According to r2SCAN, In₂N₄SiZn (Pc) has a unit cell volume (16 atoms) of 210.7 Å³ and a volume per atom of 13.17 Å³.
According to LDA, body-centered cubic Mo has a cell volume (2 atoms) of 30.23 Å³.
According to r2SCAN, BeMg₂S₃ (Cc) has a volume of the conventional unit cell of 470.3 Å³ and a number of atoms in the cell of 24.
At the PBE level, ClH₂Sc (P6/mmm) shows a unit cell volume (Z = 1) of 54.56 Å³.
According to LDA, AsSSc₂ (R3̄m) has a conventional cell volume (hexagonal axes, Z = 3) of 215.9 Å³.
At the PBEsol level, TlZnF3 (Pm-3m) shows a unit cell volume (5 atoms) of 69.68 Å³.
At the PBEsol level, Co₄Si₄TaTi₃ (Pmm2) shows a cell volume V of 152.5 Å³, a number of atoms in the cell of 12 and a volume per atom of 12.71 Å³.
According to PBEsol, Ag₂Au₃Ca (R3m) has a conventional cell volume (hexagonal axes) of 346.2 Å³ and a number of formula units Z of 3.
At the EAM (force field) level, Co₂CuNi (Pmm2) shows a unit-cell volume (4 atoms) of 45.06 Å³ and a volume per atom of 11.27 Å³.
At the PBEsol level, ScAuSe2 (R-3m) shows a volume of the conventional unit cell (hexagonal axes) of 302.3 Å³ and a number of formula units Z of 3.
According to rigid-ion Morse (force field), TiSi3O8 (P-4m2) has a unit cell volume (12 atoms) of 221.6 Å³ and a volume per atom of 18.47 Å³.
According to PBEsol, InGa2AlPN3 (Pm) has a volume of the unit cell (8 atoms) of 112.7 Å³.
At the r²SCAN+rVV10 level, Au₂P₂Pb (Cmcm) shows a unit cell volume of 416.6 Å³ and a number of atoms in the cell of 20.
At the r²SCAN+U+rVV10 level, H₃O₅V₂ (Cm) shows a unit-cell volume of 170.2 Å³, a number of atoms in the cell of 20 and a volume per atom of 8.510 Å³.
According to r²SCAN+rVV10, Ag₄Ge₂HgS₇ (Cc) has a unit cell volume of 1243 Å³ and a number of atoms in the cell of 56.
At the r2SCAN level, MnP-type NiSi (Pnma) shows a unit-cell volume (8 atoms) of 95.21 Å³.
According to HSE03, B₂Ga₃NP₄ (R3m) has a conventional cell volume (hexagonal axes) of 446.7 Å³ and a number of formula units Z of 3.
According to r2SCAN, CoFeN₄Sr₄ (P2₁/m) has a volume of the conventional unit cell of 369.4 Å³ and a number of formula units Z of 2.
According to r²SCAN+rVV10, GaNiPdTi (F4̄3m) has a volume of the unit cell (16 atoms) of 217.9 Å³ and a volume per atom of 13.62 Å³.
At the PET-MAD-S 1.6+D3(BJ) (machine-learned potential) level, defect chalcopyrite HgIn₂Se₄ shows a volume of the unit cell (Z = 2) of 400.8 Å³.
According to r²SCAN+rVV10, C₅H₁₂BaCl₂O₁₁P₂ (C2/m) has a unit cell volume (132 atoms) of 1478 Å³.
At the vdW-DF-cx level, BrI₂NbO (C2/m) shows a unit-cell volume (20 atoms) of 556.6 Å³.
At the r2SCAN level, Ir₄Pb₅Sn₃ (P4̄3m) shows a unit cell volume of 279.7 Å³ and a number of atoms in the cell of 12.
According to r²SCAN+rVV10, C26H6F4N4S4 (P-1) has a unit-cell volume of 532.4 Å³ and a number of formula units Z of 1.
According to r²SCAN+rVV10, Cl₆LaPr (P6̄) has a volume of the unit cell of 207.9 Å³ and a number of formula units Z of 1.
At the SevenNet-0 (machine-learned potential) level, Bi₂CoO₆Ru (P4/mmm) shows a unit cell volume (10 atoms) of 122.5 Å³ and a volume per atom of 12.25 Å³.
According to PW91, 2H-Si has a conventional cell volume of 83.36 Å³ and a number of atoms in the cell of 4.
At the r2SCAN level, Mg3GaN (Pm-3m) shows a cell volume V of 77.25 Å³ and a number of atoms in the cell of 5.
According to r2SCAN, Eu₂FGaO₃ (P4/nmm) has a volume of the conventional unit cell of 190.5 Å³ and a number of atoms in the cell of 14.
According to PBE0, AlCs₂F₅ (P4/mmm) has a cell volume of 169.8 Å³, a number of formula units Z of 1 and a volume per atom of 21.23 Å³.
At the r2SCAN level, As₂GaIn₂Sb (I4̄m2) shows a cell volume V of 343.2 Å³ and a number of formula units Z of 2.
According to PBEsol, CaCu₄Sn (F4̄3m) has a unit-cell volume of 363.8 Å³ and a number of formula units Z of 4.